First-principles data

CaSn (P4/mmm) by r2SCAN, for the best-conducting or the mean polarisation => lowest plasmon energy (best-conducting or mean polarization) 12.38 eV
Hg(SeCN)2 (P21/c) by r2SCAN+D4 => magnetization M 0.00 μ_B/atom
SrGa2 (P6/mmm) by DFT (r2SCAN) => enthalpy of formation -0.60 eV/atom
Li2InBi (Fm-3m) by r2SCAN+rVV10 => magnetization M 0.00 μ_B/atom
TiVSn (P-3m1), double counting: fixed, kelvin: 600 by PBEsol+DMFT at 600 K with a fixed double counting, paramagnetic => gap in the paramagnetic DMFT spectral function 0.0 eV, DFT+DMFT mass enhancement factor 2.1, DMFT-calculated electronic heat capacity coefficient per f.u. 20.4 mJ/(mol K²), largest long-lived local moment along one axis in paramagnetic DMFT 1.3 μ_B, max. local √⟨m_z²⟩ (DMFT) 2.37 μ_B
GeO (Pnma) by G0W0@r2SCAN => quasi-particle gap from single-shot GW 2.49 eV
Rh2AlPb (P63/mmc) by DFT (r2SCAN) => magnetization M 0.00 μ_B/atom
Al2O3: α-Al2O3 with 1 C, 1 N and 1 O added, and 2 Al removed, in charge state −1, structure 6a9777 by DFT (r2SCAN) => ΔE vs. initial structure -0.26 eV
K2CaY2S5 (R3m) by hybrid DFT (HSE06) => computed minimum direct energy gap 2.62 eV
1T-HfSe2, nanosheet, 3 layers by DFT (LDA) => cleavage energy Ecl 0.31 J m⁻²
Sn3SiGeC3 (P3m1), nanosheet, 1 layer by vdW-DF2 (remark: doubtful: it includes the strain energy of another functional's geometry) => cleavage energy Ecl 0.25 J m⁻²
Y6NiZn2 (Immm) by DFT (r2SCAN) => density 5.17 g/cm3, energy above the convex hull of competing phases 24 meV per atom, cohesive energy of the solid 3.84 eV/atom, Fermi-level density of states 0.76 per eV per atom
NiMo2O7 (P21) by DFT (r2SCAN) => magnetization M 0.00 μ_B/atom
Ge2Sb2TeI5 (P3m1) by hybrid DFT (HSE06) => computed VBM–CBM gap 0.51 eV
CrRu3Si3Te (R3), no spin by DFT (r2SCAN) => bulk modulus K 169 GPa
Ni3Ga3SnGe2 (P3m1) by DFT (r2SCAN) => density 7.66 g/cm3, energy above the convex hull of competing phases 51 meV per atom, cohesive energy of the solid 3.97 eV/atom, Fermi-level density of states 0.33 per eV per atom
Ni2ZnAl (Fm-3m) by DFT (r2SCAN) => average volume per atom 11.7 A^3/atom
Fe4TlSb12 (Im-3), double counting: fixed, kelvin: 600 by PBEsol+DMFT at 600 K with a fixed double counting => spectral weight on magnetic ions normalised to the total at the poorer edge of the DMFT energy gap, assigned 0 if there is no gap or a broad band sets it 0.0 %
VCoB (Cmcm) by DFT (r2SCAN) => magnetization M 0.58 μ_B/atom
GaSb by HSEsol => computed minimum direct energy gap 0.89 eV, density 5.66 g/cm3, energy above the convex hull of competing phases -227 meV per atom [measured: band gap = 0.7 eV (cubic, 300 K), density = 5.6 g/cm³ (zincblende, 300 K)]
Ta3HfC4 (I4/mmm) by rev-vdW-DF2 => average DOS within approximately ±0.2 eV of the Fermi level 0.287 states/eV per atom
Pb2LaF7 (I4/mmm) by r2SCAN+rVV10 => enthalpy of formation -3.29 eV/atom
Cs2Sn5Br12 (Cmmm) by r2SCAN+rVV10 => density 4.34 g/cm3, energy above the convex hull of competing phases 56 meV per atom, cohesive energy of the solid 3.00 eV/atom
HfSnS4 (P3m1), chlorine at the sulfur position (site 2 of 4), 1 in 16 by PBE+D3(BJ) => substitutional energy -0.19 eV
InAl2P2Sb (P3m1) by DFT (PBEsol) => θD^el 292.5 K
Mg3PbS4 (Pm-3m) by DFT (PBEsol) => average volume per atom 20.0 A^3/atom
rhombohedral Bi2Se3, nanosheet, 3 layers by PBE+D3(BJ) => cleavage energy Ecl 0.41 J m⁻²
W2IrPt (Pmm2) by DFT (r2SCAN) => lowest optical phonon frequency at Γ (imaginary shown as negative) 103.3 cm^-1
NaCuIn2S4 (I-4) by PET-OMAD => MLIP-predicted thermal pressure coefficient αK_T at 300 K 1.18 MPa/K
B3 ZnO, -3% biaxial strain in the (111) plane, other dimensions held by DFT (r2SCAN) => computed VBM–CBM gap 1.20 eV [measured: unstrained ZnO (zinc blende, F-43m): band gap = 3.27 eV]
Pd (Fm-3m), -1.2% uniaxial strain along [001] by DFT (LDA) => (ρλ)_ab 3.968 10⁻¹⁶ Ω m², (ρλ)_c 4.109 10⁻¹⁶ Ω m², E(ε) − E(0) 0.559 meV per atom, σ (uniaxial, tension positive) -1.081 GPa
NbSe2 (P63/mmc), nanosheet, 3 layers by PBE+D3(BJ) => cleavage energy Ecl 0.59 J m⁻²